DFT results

Formula & Space group & Functional & Result \\
\hline
MgCN$_{2}$ & R$\bar{3}$m & PET-OMat-S (machine-learned potential) & cell volume (hexagonal axes, Z = 3) 134.3 Å³ \\
Sn$_{3}$Ga$_{2}$Ca$_{3}$O$_{12}$ & I$\bar{4}$2d & r2SCAN & cell volume (160 atoms) 2053 Å³ \\
CaSrO$_{2}$ & P$\bar{4}$m2 & PBEsol+D3 & cell volume (4 atoms) 75.94 Å³; volume per atom 18.98 Å³ \\
MoN & P6$_{3}$/mmc & SevenNet-0 (machine-learned potential) & cell volume 81.79 Å³; number of formula units Z 4; volume per atom 10.22 Å³ \\